Computed values

GaIr3 [Cmmm] was studied in rVV10, where its cell volume V equals 120.1 Å³ and its number of atoms in the cell equals 8.

InPdO2 [R-3m] was studied in SevenNet-0 (machine-learned potential), where its unit cell volume (hexagonal axes) equals 180.2 Å³ and its number of atoms in the cell equals 12.

Within GGA-PBEsol, CaSiAs2 [I-42d] is found to have a unit-cell volume (16 atoms) of 374.8 Å³ and a volume per atom of 23.42 Å³.

Within N12, Sc2Rh3In2 [R-3m] is found to have a conventional cell volume (hexagonal axes) of 377.2 Å³ and a number of formula units Z of 3.

Within SevenNet-0 (machine-learned potential), LuRu3C [Pm-3m] is found to have a unit-cell volume (5 atoms) of 70.60 Å³.

Within r²SCAN, Cu4NaAs2 [R-3m] is found to have a unit-cell volume (hexagonal axes, Z = 3) of 340.0 Å³ and a volume per atom of 16.19 Å³.

Sn2SiGe3 [P3m1] was studied in GGA-PBEsol, where its volume of the unit cell (Z = 1) equals 156.7 Å³ and its volume per atom equals 26.12 Å³.

InPd3Ag3Sb [Imm2] was studied in r²SCAN, where its cell volume (Z = 2) equals 280.7 Å³.

Within r²SCAN, RaZrAs2O8 [C2/m] is found to have a unit cell volume of 398.9 Å³ and a number of atoms in the cell of 24.

PbZr2HfO8 [I-42m] was studied in r²SCAN, where its cell volume V (24 atoms) equals 280.2 Å³.

HfGeO4 [P-4m2] was studied in SevenNet-0 (machine-learned potential), where its unit cell volume (Z = 1) equals 65.11 Å³.

Ga3AlH12 [R-3m] was studied in PET-OMat-S (machine-learned potential), where its volume of the conventional unit cell (hexagonal axes) equals 598.6 Å³, its number of formula units Z equals 3 and its volume per atom equals 12.47 Å³.

Within r²SCAN, Mo2WPt6Cu3 [Cmmm] is found to have a unit cell volume (Z = 2) of 343.4 Å³ and a volume per atom of 14.31 Å³.

Within r2SCAN+rVV10, GeBi2Sb2S7 [P-3m1] is found to have a conventional cell volume (Z = 1) of 291.3 Å³.

PtPdRb4H4 [Cmmm] was studied in r²SCAN, where its volume of the conventional unit cell (Z = 2) equals 468.8 Å³.

Within GGA-PBEsol, NbBiBa2O6 [C2/m] is found to have a cell volume (20 atoms) of 309.7 Å³ and a volume per atom of 15.49 Å³.